DFT results

Q: What does r2SCAN give for Cu2SiTe2S in Imm2?
A: The unit cell volume is 273.8 Å³ and the number of formula units Z is 2.

Q: What does PBEsol give for CoPtAl2 in P4/mmm?
A: The unit cell volume is 51.34 Å³, the number of formula units Z is 1 and the volume per atom is 12.83 Å³.

Task: estimate the r2SCAN result for monoclinic CoV2S4 in C2/m.
Answer: unit cell volume 226.7 Å³ and number of formula units Z 2

Task: estimate the r2SCAN result for orthorhombic ordered Sn0.5Si0.25Ge0.25 in Imm2.
Answer: unit cell volume (16 atoms) 446.7 Å³

Q: What does PBEsol give for orthorhombic InAg2Bi in Pmmn?
A: The unit cell volume (8 atoms) is 183.2 Å³.

Q: What does r2SCAN give for orthorhombic KLuSnO4 in Pnma?
A: The unit cell volume is 385.6 Å³ and the number of atoms in the cell is 28.

Q: What does HSE06 give for orthorhombic Zn3MoN4 in Pnma?
A: The unit cell volume is 402.9 Å³, the number of formula units Z is 4 and the volume per atom is 12.59 Å³.

Task: estimate the PET-OMat-S (machine-learned potential) result for stannite-type CuZn2InS4.
Answer: unit cell volume (16 atoms) 335.0 Å³

Task: estimate the PBEsol result for MoSi2-type FeAl2 in I4/mmm.
Answer: unit cell volume (Z = 2) 74.83 Å³

Task: estimate the r2SCAN result for hexagonal Ru6Si in P63/m.
Answer: unit cell volume (14 atoms) 186.8 Å³

Q: What does r2SCAN give for orthorhombic WO2 in Pbca?
A: The unit cell volume (24 atoms) is 266.6 Å³ and the volume per atom is 11.11 Å³.

Task: estimate the r²SCAN+rVV10 result for cubic BiRhTe in P213.
Answer: unit cell volume 279.4 Å³ and number of formula units Z 4

Task: estimate the LDA result for tetragonal W5Ru3 in P4/mmm.
Answer: unit cell volume (Z = 1) 118.0 Å³

Q: What does r²SCAN+D3(BJ)-ATM give for RbCdInBr6 in P312?
A: The unit cell volume is 323.0 Å³, the number of atoms in the cell is 9 and the volume per atom is 35.89 Å³.

Q: What does r2SCAN give for orthorhombic CaRu2B2 in Fddd?
A: The unit cell volume is 578.4 Å³ and the number of atoms in the cell is 40.

Q: What does PET-MAD-S 1.6 (machine-learned potential) give for L12 Pt3Ga in Pm-3m?
A: The unit cell volume is 59.74 Å³ and the number of atoms in the cell is 4.

Task: estimate the HSE06 result for monoclinic CaMn2F10 in C2.
Answer: unit cell volume (Z = 2) 387.9 Å³

Task: estimate the OFR2 result for orthorhombic ordered MgTe0.25S0.5Se0.25 in Pmm2.
Answer: unit cell volume (8 atoms) 203.4 Å³

Q: What does r2SCAN give for cubic CrFe2Al in F-43m?
A: The unit cell volume is 202.4 Å³ and the number of formula units Z is 4.

Task: estimate the PBEsol result for InSbTe2 in P4/mmm.
Answer: unit cell volume (4 atoms) 119.7 Å³ and volume per atom 29.93 Å³

Q: What does LDA give for monoclinic TiSn2S4Se2 in Cm?
A: The unit cell volume (Z = 2) is 386.9 Å³.

Q: What does PBE give for hexagonal Pr3Co13B2 in P6/mmm?
A: The unit cell volume (Z = 1) is 241.2 Å³.

Q: What does r2SCAN give for cubic Ra2CaMoO6 in Fm-3m?
A: The unit cell volume is 611.6 Å³ and the number of formula units Z is 4.

Q: What does AM05+U give for AgCuF6 in P312 (remark: doubtful: the cell isn't fully relaxed)?
A: The unit cell volume (Z = 1) is 96.23 Å³.

Q: What does HSE06 give for LiMnP in P4/nmm?
A: The unit cell volume (Z = 2) is 102.0 Å³.

Q: What does PBEsol give for L12 Ni3Pt in Pm-3m?
A: The unit cell volume is 46.63 Å³ and the number of atoms in the cell is 4.

Task: estimate the LDA result for tetragonal BaAuTeF in P4/nmm.
Answer: unit cell volume 180.0 Å³ and number of atoms in the cell 8

Task: estimate the r2SCAN result for tetragonal CsKCuBrCl6 in P4/nmm.
Answer: unit cell volume 591.0 Å³, number of atoms in the cell 20 and volume per atom 29.55 Å³

Task: estimate the PBEsol result for hexagonal MnAl2Si in P63/mmc.
Answer: unit cell volume 108.3 Å³ and number of atoms in the cell 8

Task: estimate the PBE result for orthorhombic LiBO in Pnma.
Answer: unit cell volume (Z = 4) 85.92 Å³ and volume per atom 7.160 Å³

Q: What does r2SCAN give for tetragonal TiPtAg in I4mm?
A: The unit cell volume (Z = 2) is 96.96 Å³ and the volume per atom is 16.16 Å³.

Task: estimate the HSE06 result for monoclinic Ga2SSeTe in Cm.
Answer: unit cell volume (10 atoms) 268.6 Å³